Simulation summary

Q: What does r2SCAN+rVV10 shifted to the HSE06 gap give for Bi$_{2}$AgYS$_{5}$ (space group No. 36)?
A: The long-wavelength refractive index is 2.91, the ε$_{∞}$ is 8.47, the refractive index at 589 nm is 3.29, the long-wavelength Δn is 0.145, the birefringence value (Δn) at λ = 589 nm is 0.152 and the photon energy at which the direct absorption coefficient reaches 1 μm⁻¹ is 2.01 eV.

Task: estimate the DFT-HSE06 result for a substitutional Co impurity at the La site (CoLa) in a-La$_{2}$O$_{3}$ (remark: this method failed its lab check; a learned potential made the glass).
Answer: standard deviation over sites of the +1/0 transition level above the valence band edge 0.13 eV, standard deviation over sites of the 0/-1 transition level above the valence band edge 0.29 eV and standard deviation over sites of the -1/-2 transition level above the valence band edge 0.39 eV